DFT results

Ga2 La8 Ru1 (C2/m, monoclinic)
functional: r2SCAN
volume of the conventional unit cell: 653.4 Å³
number of formula units Z: 2